Q: What does r2SCAN+U give for orthorhombic RbMnZrF₇ (Cmcm)?
A: The Vzz(Rb) is -4.77 ×10²¹ V/m², the quadrupole asymmetry parameter for rubidium is 0.63, the unsigned quadrupole coupling constant (QCC) of Rb is 15.4 MHz, the highest Rb NQR frequency is 8.20 MHz, the Vzz(Mn) is -1.68 ×10²¹ V/m² and the quadrupole asymmetry parameter for manganese is 0.21.

Q: What does r2SCAN give for monoclinic Ca₂Pt₂Sb (C2/c)?
A: The Vzz(Ca) is 2.14 ×10²¹ V/m², the quadrupole asymmetry parameter for calcium is 0.91, the unsigned quadrupole coupling constant (QCC) of Ca is 2.11 MHz, the highest Ca NQR frequency is 0.411 MHz, the Vzz(Sb) is 10.1 ×10²¹ V/m² and the quadrupole asymmetry parameter for antimony is 0.72.

Task: estimate the r2SCAN result for tetragonal SrAu₆Zn (P4/mmm).
Answer: Vzz(Sr) 5.08 ×10²¹ V/m², quadrupole asymmetry parameter for strontium 0.00, unsigned quadrupole coupling constant (QCC) of Sr 37.5 MHz, highest Sr NQR frequency 6.24 MHz, Vzz(Zn) -2.52 ×10²¹ V/m² and quadrupole asymmetry parameter for zinc 0.00

Q: What does r2SCAN give for SrPt2Au3 (P6/mmm)?
A: The Vzz(Sr) is 8.70 ×10²¹ V/m², the quadrupole asymmetry parameter for strontium is 0.00, the unsigned quadrupole coupling constant (QCC) of Sr is 64.2 MHz and the highest Sr NQR frequency is 10.7 MHz.